Simulation summary

Within r²SCAN, Ce2CrN3 in No. 71 is found to have a total spin moment per formula unit of 0.00 μB.
Ti2Mn2AlGa3 in I4mm was studied in r²SCAN (remark: another spin order may be lower), where its total spin moment per formula unit equals 6.46 μB.
Within PBE, MnPtGa in No. 194 is found to have a total spin moment per formula unit of 3.31 μB.
Within r²SCAN, LiTi2C in R-3m (remark: another spin order may be lower) is found to have a total spin moment per formula unit of 0.82 μB.
Co15AgB16 in No. 8 was studied in r²SCAN, where its total spin moment per formula unit equals 0.00 μB.
Within r2SCAN+rVV10, CsAgF5 in No. 4 is found to have a total spin moment per formula unit of 0.00 μB.
BaMoAsO6 in No. 149 was studied in PBEsol+U (remark: other calculations of this phase find no net moment), where its total spin moment per formula unit equals 1.00 μB.
Within r²SCAN, TcCo2Ga8 in No. 65 (remark: the magnetic order is undecided) is found to have a total spin moment per formula unit of 0.57 μB.
Within MS-B86bl, CrFe2Si3 in No. 65 (remark: another spin order may be lower) is found to have a total spin moment per formula unit of 5.13 μB.
Within r²SCAN, Ba6In2O8(O2) in No. 87 is found to have a total spin moment per formula unit of 0.00 μB.
InN (indium(III) nitride) in No. 136 was studied in r2SCAN+rVV10, where its total spin moment per formula unit equals 0.00 μB.
VMoC in No. 33 was studied in r²SCAN, where its total spin moment per formula unit equals 0.00 μB.
GeSO4 in Pnma was studied in r2SCAN+rVV10, where its total spin moment per formula unit equals 0.00 μB.
Ag2PtV3O8 in No. 36 was studied in r²SCAN (remark: another spin order may be lower), where its total spin moment per formula unit equals 5.00 μB.
CsYPuI6 in No. 149 was studied in r2SCAN+rVV10, where its total spin moment per formula unit equals 6.00 μB.
Y3TiO in No. 221 was studied in LAK (remark: another spin order may be lower), where its total spin moment per formula unit equals 3.33 μB.
Cu11CoIn4S16 in No. 115 was studied in r2SCAN+rVV10 (remark: the magnetic order is undecided), where its total spin moment per formula unit equals 2.08 μB.
Sr3CaTiO6 in I4mm was studied in r²SCAN, where its total spin moment per formula unit equals 0.00 μB.
CaSn3Ta2O12 in No. 13 was studied in r2SCAN+rVV10, where its total spin moment per formula unit equals 0.00 μB.
SrYSi4N7 in No. 186 was studied in r²SCAN, where its total spin moment per formula unit equals 0.00 μB.
CuRh(SO4)2 in No. 12 was studied in r²SCAN, where its total spin moment per formula unit equals 0.00 μB.
Li2FeCo3O8 in No. 160 was studied in PBE+U (remark: another spin order may be lower), where its total spin moment per formula unit equals 5.00 μB.
Ti2AgC in P63/mmc was studied in r²SCAN (remark: the magnetic order is undecided), where its total spin moment per formula unit equals 0.55 μB.
PN2H in P1 was studied in r²SCAN, where its total spin moment per formula unit equals 0.00 μB.
Within HSE06+D3, HgC2S2O6F6 in R-3 is found to have a total spin moment per formula unit of 0.00 μB.
MgCd3Se4 in No. 215 was studied in HSEsol, where its total spin moment per formula unit equals 0.00 μB.
Within r2SCAN+D4, LaAlN2 in No. 122 is found to have a total spin moment per formula unit of 0.00 μB.
Within PBEsol, CsRb3Ir2Cl2Br10 in No. 25 (remark: another spin order may be lower) is found to have a total spin moment per formula unit of 1.96 μB.
Within PBEsol, GdCuOSe in P4/nmm (remark: other calculations of this phase find no net moment) is found to have a total spin moment per formula unit of 7.0 μB.
Within r2SCAN+rVV10, KBaHgAs in No. 216 is found to have a total spin moment per formula unit of 0.00 μB.
AlN (aluminum nitride) in No. 181 was studied in r²SCAN, where its total spin moment per formula unit equals 0.00 μB.
Tl12V4As2O21 in No. 162 was studied in r²SCAN, where its total spin moment per formula unit equals 0.00 μB.